Simulation summary

## C11H12ClN3O (space group #2)
r²SCAN with spin–orbit coupling results
valence spin splitting: 0.00 meV
valence spin splitting coefficient α: 0.00 eV Å
conduction spin splitting: 0.00 meV
conduction spin splitting coefficient α: 0.00 eV Å

## SrReH9 (space group P63/mmc)
r²SCAN with spin–orbit coupling results
valence spin splitting: 0.00 meV
valence spin splitting coefficient α: 0.00 eV Å
conduction spin splitting: 0.00 meV
conduction spin splitting coefficient α: 0.00 eV Å

## CsTl2PBr6 (space group #160)
r²SCAN with spin–orbit coupling results
valence spin splitting: 46 meV
conduction spin splitting: 6 meV
conduction spin splitting coefficient α: 0.26 eV Å

## CaNb2O3(PO4)2 (space group #15)
r²SCAN with spin–orbit coupling results
valence spin splitting: 0.00 meV
valence spin splitting coefficient α: 0.00 eV Å
conduction spin splitting: 0.00 meV
conduction spin splitting coefficient α: 0.00 eV Å

## KPHSe3 (space group C2/m)
r²SCAN with spin–orbit coupling results
valence spin splitting: 0.00 meV
valence spin splitting coefficient α: 0.00 eV Å
conduction spin splitting: 0.00 meV
conduction spin splitting coefficient α: 0.00 eV Å

## Cs3RbTl2Br6 (space group C2/m)
r²SCAN with spin–orbit coupling results
valence spin splitting: 0.00 meV
valence spin splitting coefficient α: 0.00 eV Å
conduction spin splitting: 0.00 meV
conduction spin splitting coefficient α: 0.00 eV Å

## strontium silver fluoride SrAg6F8 (space group #148)
r²SCAN with spin–orbit coupling results
valence spin splitting: 0.00 meV
valence spin splitting coefficient α: 0.00 eV Å
conduction spin splitting: 0.00 meV
conduction spin splitting coefficient α: 0.00 eV Å

## CsSrNbS4 (space group P21/m)
r²SCAN with spin–orbit coupling results
valence spin splitting: 0.00 meV
valence spin splitting coefficient α: 0.00 eV Å
conduction spin splitting: 0.00 meV
conduction spin splitting coefficient α: 0.00 eV Å

## CsSnBrF2 (space group #8)
r²SCAN with spin–orbit coupling results
valence spin splitting: 68 meV
conduction spin splitting: 13 meV
conduction spin splitting coefficient α: 0.18 eV Å

## PbMgTeO6 (space group P-31c)
r²SCAN with spin–orbit coupling results
valence spin splitting: 0.00 meV
valence spin splitting coefficient α: 0.00 eV Å
conduction spin splitting: 0.00 meV
conduction spin splitting coefficient α: 0.00 eV Å

## RbPaSeS2 (space group #123)
r²SCAN with spin–orbit coupling results
valence spin splitting: 0.00 meV
valence spin splitting coefficient α: 0.00 eV Å
conduction spin splitting: 0.00 meV
conduction spin splitting coefficient α: 0.00 eV Å

## C5H5NIBr (space group #2)
r²SCAN with spin–orbit coupling results
valence spin splitting: 0.00 meV
valence spin splitting coefficient α: 0.00 eV Å
conduction spin splitting: 0.00 meV
conduction spin splitting coefficient α: 0.00 eV Å

## Cd2ClF3 (space group #63)
r²SCAN with spin–orbit coupling results
valence spin splitting: 0.00 meV
valence spin splitting coefficient α: 0.00 eV Å
conduction spin splitting: 0.00 meV
conduction spin splitting coefficient α: 0.00 eV Å

## La2PH3 (space group #164)
r²SCAN with spin–orbit coupling results
valence spin splitting: 0.00 meV
valence spin splitting coefficient α: 0.00 eV Å
conduction spin splitting: 0.00 meV
conduction spin splitting coefficient α: 0.00 eV Å

## Ca4BiNSe (space group #63)
r²SCAN with spin–orbit coupling results
valence spin splitting: 0.00 meV
valence spin splitting coefficient α: 0.00 eV Å
conduction spin splitting: 0.00 meV
conduction spin splitting coefficient α: 0.00 eV Å

## NaCuSc2Se4 (space group Cmcm)
r²SCAN with spin–orbit coupling results
valence spin splitting: 0.00 meV
valence spin splitting coefficient α: 0.00 eV Å
conduction spin splitting: 0.00 meV
conduction spin splitting coefficient α: 0.00 eV Å